Compound & Space group & Theory & Result \\
\hline
ZnGa5Al4 & I4 & r2SCAN & average Zn Bader charge -0.58 e; average Ga Bader charge -0.56 e; average Al Bader charge 0.85 e \\
SrIr$_{2}$Sn$_{2}$ & I4/mmm & r2SCAN & average Sr Bader charge 1.43 e; average Ir Bader charge -1.25 e; average Sn Bader charge 0.53 e \\
Li$_{2}$CuSb & F-43m & r2SCAN & average Li Bader charge 0.86 e; average Cu Bader charge -0.34 e; average Sb Bader charge -1.39 e \\
Cs$_{2}$KCl$_{3}$ & P-3m1 & r2SCAN+rVV10 & average Cs Bader charge 0.85 e; average K Bader charge 0.86 e; average Cl Bader charge -0.85 e \\